Simulation summary

triclinic RaCo(SO₄)₂ (space group P1̄, #2) by r²SCAN+U → NN S–O separation 1.45 angstrom, NN Co–O separation 2.04 angstrom, NN Ra–O separation 2.82 angstrom
orthorhombic francium titanium fluoride Fr₂TiF₅ (space group Pmmm, #47) by r²SCAN+U → NN Ti–F separation 1.95 angstrom, NN Fr–F separation 3.19 angstrom
orthorhombic francium palladium telluride Fr₂Pd₃Te₄ (space group Fmmm, #69) by r²SCAN+rVV10 → NN Pd–Te separation 2.63 angstrom, NN Fr–Te separation 4.01 angstrom
orthorhombic strontium lanthanum manganese oxide SrLaMnO₄ (space group Cmcm, #63) by r²SCAN+U → NN Mn–O separation 1.92 angstrom, NN La–O separation 2.34 angstrom, NN Sr–O separation 2.44 angstrom
monoclinic cesium barium iron fluoride CsBaFe₃F₁₂ (space group C2/c, #15) by r²SCAN+U → NN Fe–F separation 1.87 angstrom, NN Ba–F separation 2.63 angstrom, NN Cs–F separation 3.16 angstrom
hexagonal iridium boride Ir₂B (space group P6₃/mmc, #194) by r2SCAN → NN Ir–B separation 2.17 angstrom
hexagonal HfZrPd₄In₂ intermetallic (space group P6̄m2, #187) by r2SCAN → NN Pd–In separation 2.69 angstrom, NN Hf–Pd separation 2.86 angstrom, NN Zr–Pd separation 2.88 angstrom
monoclinic palladium iridium selenide Pd₂IrSe₆ (space group C2/m, #12) by r²SCAN+rVV10 → NN Ir–Se separation 2.48 angstrom, NN Pd–Se separation 2.51 angstrom
monoclinic TbYO₂(OH)₂ (space group Pm, #6) by r2SCAN → NN O–H separation 0.96 angstrom, NN Y–O separation 2.27 angstrom, NN Tb–O separation 2.28 angstrom
tetragonal LaAu₄Zn₉ intermetallic (space group I4/mcm, #140) by r2SCAN → minimum Zn–Zn interatomic distance 2.53 angstrom, NN Au–Zn separation 2.57 angstrom, NN La–Au separation 3.55 angstrom
orthorhombic TlGeS₂ (space group Pnma, #62) by r²SCAN+rVV10 → NN Ge–S separation 2.16 angstrom, NN Tl–S separation 3.08 angstrom, NN Tl–Ge separation 3.13 angstrom
tetragonal YGa₂ intermetallic (space group I4₁/amd, #141) by r2SCAN → minimum Ga–Ga interatomic distance 2.41 angstrom, NN Y–Ga separation 3.17 angstrom
trigonal potassium neptunium bromide K₂NpBr₆ (space group P3̄1m, #162) by r²SCAN+rVV10 → NN Np–Br separation 2.77 angstrom, NN K–Br separation 3.25 angstrom
tetragonal MoFe₂Ni₉ intermetallic (space group P4/mmm, #123) by r2SCAN → NN Fe–Ni separation 2.47 angstrom, minimum Ni–Ni interatomic distance 2.49 angstrom, NN Mo–Ni separation 2.50 angstrom
Ca8As5H (space group I-4) by r²SCAN+rVV10 → NN Ca–As separation 2.88 angstrom, NN Ca–H separation 2.91 angstrom
hexagonal YbNi₂Zn₃ intermetallic (space group P6/mmm, #191) by r2SCAN → NN Ni–Zn separation 2.47 angstrom, NN Yb–Ni separation 2.97 angstrom
monoclinic rubidium erbium protactinium sulfide Rb₂Er₂PaS₆ (space group C2/m, #12) by r²SCAN+rVV10 → NN Er–S separation 2.72 angstrom, NN Pa–S separation 2.74 angstrom, NN Rb–S separation 3.32 angstrom
monoclinic La₄Ir₂Cu intermetallic (space group C2/m, #12) by r2SCAN → NN Ir–Cu separation 2.59 angstrom, NN La–Ir separation 2.88 angstrom
ScHf4Rh5 (space group P4/mmm) by r2SCAN → NN Hf–Rh separation 2.78 angstrom, NN Sc–Rh separation 2.84 angstrom
hexagonal Mg₁₄TiCu intermetallic (space group P6̄m2, #187) by r2SCAN → NN Mg–Cu separation 2.99 angstrom, minimum Mg–Mg interatomic distance 3.01 angstrom, NN Mg–Ti separation 3.09 angstrom
cubic Ba₃Ru₄Ga₄ intermetallic (space group I4̄3m, #217) by r2SCAN → NN Ru–Ga separation 2.56 angstrom, NN Ba–Ga separation 3.25 angstrom
tetragonal MgNbPd₂ intermetallic (space group P4/mmm, #123) by r2SCAN → NN Mg–Pd separation 2.74 angstrom, NN Nb–Pd separation 2.83 angstrom
β-silicon(IV) bromide by r²SCAN+rVV10 → NN Si–Br separation 2.19 angstrom
orthorhombic Sc₂RhPt₅ intermetallic (space group Pbam, #55) by r2SCAN → NN Sc–Pt separation 2.77 angstrom, NN Sc–Rh separation 2.78 angstrom, minimum Pt–Pt interatomic distance 2.79 angstrom
hexagonal lanthanum nickel indium sulfide La₃NiInS₇ (space group P6₃, #173) by r2SCAN → NN In–S separation 2.41 angstrom, NN Ni–S separation 2.46 angstrom, NN La–S separation 2.87 angstrom
orthorhombic thallium cadmium chloride Tl₃Cd₂Cl₇ (space group Pbam, #55) by r²SCAN+rVV10 → NN Cd–Cl separation 2.49 angstrom, NN Tl–Cl separation 3.11 angstrom
orthorhombic Y₃Pd₃Al intermetallic (space group Cmcm, #63) by r2SCAN → NN Pd–Al separation 2.53 angstrom, minimum Pd–Pd interatomic distance 2.81 angstrom, NN Y–Pd separation 2.92 angstrom
orthorhombic Mg₆InSn₅ intermetallic (space group Immm, #71) by r2SCAN → NN Mg–Sn separation 3.14 angstrom, NN Mg–In separation 3.18 angstrom
Zr4CuC2 (space group Cmcm) by r2SCAN → NN Zr–C separation 2.29 angstrom, NN Zr–Cu separation 2.63 angstrom
β-Mn-type Mo₃Re₂C by r2SCAN → NN Mo–C separation 2.16 angstrom, minimum Re–Re interatomic distance 2.56 angstrom
In3Al (space group P4/mmm) by r2SCAN → NN In–Al separation 3.10 angstrom, minimum In–In interatomic distance 3.15 angstrom
HfCr6Ge6 (space group Amm2) by r2SCAN → minimum Cr–Cr interatomic distance 2.50 angstrom, NN Cr–Ge separation 2.53 angstrom, minimum Ge–Ge interatomic distance 2.63 angstrom, NN Hf–Ge separation 2.81 angstrom